Calculated properties

crystal  space group  method  result
TlAlO2  Ima2, no. 46  r2SCAN meta-GGA  total magnetic moment 0.00 μB/formula unit
ZnAlSbTe  R3m, no. 160  r2SCAN meta-GGA  magnetic moment per formula unit 0.00 μB